Calculated properties

Compound	Symmetry	Case	Method	Energy relative to the I-4 order [meV/atom]
SnGeSi6	C2	C2 order	PET-OMat-S (machine-learned potential)	-0.847